Crystal, Symmetry, Case, Functional, Theoretical band gap [eV], expt.
triclinic ordered YTa0.5Nb0.5O4, P-1, -, r2SCAN, 3.99, -
tetragonal ordered Rb0.5K0.5EuAs, P4mm, -, HSE06, 1.25, -
Ta2V, P4/nmm, -, GAM, 0.00, -
monoclinic CrMn2I6, C2/m, +1% biaxial strain in the (001) plane, HSE03, 1.72, -
Ag3GeF7, R3m, on the lattice of Ag3TiF7, HSE06, 2.70, -
tetragonal Ba4Ga4SnSe12, P-42_1c, -, vdW-DF3-opt2, 1.26, band gap = 2.16 eV (tetragonal)
tetragonal K2PdBr5, I4mm, -, r2SCAN+rVV10, 0.19, -
triclinic Na2Ag3F8, P-1, -, r2SCAN, 0.98, -